Computed values

Sc$_2$Ni$_2$Si [Immm], -2.25% (001) biaxial strain, out-of-plane dimension fixed | SevenNet-l3i5 (machine-learned potential) | strain energy: 18.46 meV/atom | avg. in-plane stress (+ = tension): -8.902 GPa
Ga$_2$Se$_2$Te [I4$_1$md], (001)-plane biaxial strain: -1.5% | MACE-MPA-0 (machine-learned potential) | strain energy: 2.433 meV/atom | avg. in-plane stress (+ = tension): -0.891 GPa
Mg2V2O7 [C2/m], -1.5% biaxial strain in the (100) plane | DFT-PBEsol | strain energy: 2.700 meV/atom | avg. in-plane stress (+ = tension): -2.401 GPa
Mg$_3$Sb$_2$ [P$\bar{3}$m1], +0.5% [0001] uniaxial strain | DFT-PBEsol | strain energy: 0.140 meV/atom | uniaxial stress σ (positive in tension): 0.359 GPa
CdZn4Se4Te [R3m], -1.6% biaxial strain in the (11-20) plane | Stillinger-Weber (force field) | strain energy: 4.617 meV/atom | avg. in-plane stress (+ = tension): -1.891 GPa
kesterite-type Cu$_2$ZnSnSe$_4$, (110)-plane biaxial strain: +0.75% | DFT-r2SCAN | strain energy: 0.912 meV/atom | avg. in-plane stress (+ = tension): 0.840 GPa
CuAu-type CuInS$_2$, (001)-plane biaxial strain: -1.6% | r2SCAN+D3(BJ) | strain energy: 2.982 meV/atom | avg. in-plane stress (+ = tension): -1.319 GPa
AcRuCoO6 [P312], -3% biaxial strain in the (10-10) plane | PET-OMat-S (machine-learned potential) | strain energy: 13.51 meV/atom | avg. in-plane stress (+ = tension): -5.341 GPa
GaO [Imm2], +0.5% [010] uniaxial strain | DFT-r2SCAN | strain energy: 0.115 meV/atom | uniaxial stress σ (positive in tension): 0.460 GPa
Al$_2$GeSe [I$\bar{4}$2d], +3% (001) biaxial strain, out-of-plane dimension fixed | DFT-PBEsol | strain energy: 16.68 meV/atom | avg. in-plane stress (+ = tension): 3.538 GPa
KAg$_2$SbSe$_4$ [I$\bar{4}$2m], (100)-plane biaxial strain: -1% | DFT-r2SCAN | strain energy: -4.534 meV/atom | avg. in-plane stress (+ = tension): 0.360 GPa
WMoS3Se, sheet, +2% uniaxial strain in its plane, at right angles to a shortest lattice vector | DFT-PBEsol | strain energy: 4.675 meV/atom | uniaxial membrane stress (negative in compression): 2.533 N/m
ilmenite-type MnGeO3 [R-3], -1.5% biaxial strain in the (0001) plane | SevenNet-0 (machine-learned potential) | strain energy: 5.242 meV/atom | avg. in-plane stress (+ = tension): -5.153 GPa
LiAlSiGeO$_6$ [P2], (010)-plane biaxial strain: -0.5% | PET-OMat-S (machine-learned potential) | strain energy: 0.267 meV/atom | avg. in-plane stress (+ = tension): -0.577 GPa
Bi3Se4 [R-3m], -3% biaxial strain in the (0001) plane | rev-vdW-DF2 (remark: doubtful) | strain energy: 9.499 meV/atom
In$_3$Ga$_5$P$_2$As$_6$ [R3m], [1$\bar{1}$00], [0001] shear strain component = +1.2% | DFT-PBEsol | strain energy: 0.329 meV/atom | σ$_{shear}$: 0.367 GPa
scheelite-type LuVO4 [I41/a], +1.5% shear strain between [100] and [001] | DFT-PBEsol | strain energy: 0.461 meV/atom | σ$_{shear}$: 0.881 GPa
tetragonal SmFe2C2 [I4/mmm], ε_biax = +1.5% in the (100) plane | MACE-MPA-0 (machine-learned potential) | strain energy: 5.344 meV/atom | avg. in-plane stress (+ = tension): 4.794 GPa
ZnHgO2 [C2/c], -3% biaxial strain in the (001) plane | optPBE-vdW | strain energy: 8.349 meV/atom | avg. in-plane stress (+ = tension): -2.959 GPa
CeCoGeH [P4/nmm], -1.6% biaxial strain in the (110) plane | DFT-PBEsol | strain energy: 5.400 meV/atom | avg. in-plane stress (+ = tension): -3.598 GPa
InAlP$_2$ [P$\bar{4}$m2], +3% [001] uniaxial strain | GFN1-xTB (tight binding) | strain energy: 3.474 meV/atom | uniaxial stress σ (positive in tension): 1.619 GPa
Pb$_2$MgSe$_3$ [Immm], (001)-plane biaxial strain: +3% | MACE-MPA-0 (machine-learned potential) | strain energy: 11.34 meV/atom | avg. in-plane stress (+ = tension): 2.163 GPa
SiO$_2$ [I$\bar{4}$2d], uniaxial strain ∥ [110]: +3%, transverse dimensions constant | r2SCAN+D3(BJ) | strain energy: 2.280 meV/atom | uniaxial stress σ (positive in tension): 1.676 GPa
zinc-blende CdSe, (110)-plane biaxial strain: +1.2% | Stillinger-Weber (force field) | strain energy: 2.678 meV/atom | avg. in-plane stress (+ = tension): 1.276 GPa